r2SCAN meta-GGA predicts that Sn2RbGe3 (C2/m) has a unit-cell volume (24 atoms) of 659.8 Å³.
r2SCAN meta-GGA predicts that SnNb2Ti2 (R-3m) has a unit-cell volume (hexagonal axes) of 272.7 Å³ and a number of atoms in the cell of 15.
vdW-DF-cx predicts that ordered Ti0.5Hf0.5B (Amm2) has a unit-cell volume of 93.37 Å³ and a number of atoms in the cell of 8.
r2SCAN meta-GGA gives CuAlSe2 (P3m1) a unit-cell volume of 87.53 Å³ and a number of atoms in the cell of 4.